DFT results

With r2SCAN+rVV10, we obtain for LiMg2InSe4 (space group Pmn2_1) a volume of the conventional unit cell (Z = 2) of 416.3 Å³.
With SevenNet-l3i5 (machine-learned potential), we obtain for NpIn3 (space group Pm-3m) a volume of the conventional unit cell (4 atoms) of 100.2 Å³.
With r2SCAN+U, we obtain for Sr2LaCuNi2Mo2O12 (space group P21) a volume of the conventional unit cell of 494.4 Å³, a number of formula units Z of 2 and a volume per atom of 12.36 Å³.
Calculations on RbCd4P2As (space group R-3m) with DFT (r2SCAN) yield a volume of the conventional unit cell (hexagonal axes, 24 atoms) of 624.8 Å³.
Calculations on LuPdSn (space group P-62m) with DFT (r2SCAN) yield a volume of the conventional unit cell of 187.4 Å³, a number of formula units Z of 3 and a volume per atom of 20.82 Å³.
With DFT-PBEsol, we obtain for ordered FeSe0.5Te0.5 (space group Pmmn) a volume of the conventional unit cell of 127.6 Å³ and a number of atoms in the cell of 8.
With MACE-MPA-0 (machine-learned potential), we obtain for Cd2ZnSe2Te (space group Imm2) a volume of the conventional unit cell of 360.1 Å³ and a number of formula units Z of 2.
With DFT (r2SCAN), we obtain for Cu3Sn (space group P6_3/mmc) a volume of the conventional unit cell (Z = 2) of 112.7 Å³.
With DFT (r2SCAN), we obtain for stannite Cu2HgGeS4 (space group I-42m) a volume of the conventional unit cell (Z = 2) of 318.3 Å³.
Calculations on BaYCrO4 (space group Pnma) with r2SCAN+U yield a volume of the conventional unit cell (Z = 8) of 756.6 Å³.
With DFT-PBEsol, we obtain for Ru2B3 (space group P6_3/mmc) a volume of the conventional unit cell of 92.31 Å³ and a number of formula units Z of 2.
Calculations on MoP2S2 (space group P6_3/mmc) with r2SCAN+rVV10 yield a volume of the conventional unit cell (10 atoms) of 191.9 Å³ and a volume per atom of 19.19 Å³.
With DFT (r2SCAN), we obtain for VO (space group Pmmn) a volume of the conventional unit cell (4 atoms) of 38.88 Å³ and a volume per atom of 9.720 Å³.
With DFT (r2SCAN), we obtain for MnAgAu2 (space group Fm-3m) a volume of the conventional unit cell of 273.0 Å³ and a number of formula units Z of 4.
With DFT-PBEsol, we obtain for K6Fe2O5 (space group Cm) a volume of the conventional unit cell (Z = 2) of 505.7 Å³.
With DFT-PBEsol, we obtain for Ti3V3MoNi (space group R-3) a volume of the conventional unit cell (hexagonal axes) of 676.4 Å³ and a number of atoms in the cell of 48.
With r2SCAN+rVV10, we obtain for Pd3Se5Cl (space group P-1) a volume of the conventional unit cell (Z = 2) of 394.6 Å³ and a volume per atom of 21.92 Å³.
With DFT-PBEsol, we obtain for Cu2SSe (space group R3m) a volume of the conventional unit cell (hexagonal axes) of 218.7 Å³ and a number of formula units Z of 3.
Calculations on MgNi2WN4 (space group I4/mmm) with DFT (r2SCAN) yield a volume of the conventional unit cell (Z = 2) of 148.5 Å³ and a volume per atom of 9.280 Å³.
Calculations on BaCdBiF (space group P4/nmm) with SevenNet-l3i5 (machine-learned potential) yield a volume of the conventional unit cell (Z = 2) of 222.4 Å³ and a volume per atom of 27.80 Å³.
Calculations on Zn2In3Ga7 (space group P2/m) with DFT (r2SCAN) yield a volume of the conventional unit cell of 243.4 Å³ and a number of atoms in the cell of 12.
Calculations on Li8TiO6 (space group P6_3cm) with rigid-ion Morse (force field) yield a volume of the conventional unit cell of 293.0 Å³ and a number of atoms in the cell of 30.
With PET-OMat-S (machine-learned potential), we obtain for LaPdSi (space group I41md) a volume of the conventional unit cell (Z = 4) of 270.6 Å³.
Calculations on δ-TiH2 (space group Fm-3m) with DFT-PBE yield a volume of the conventional unit cell (Z = 4) of 86.37 Å³.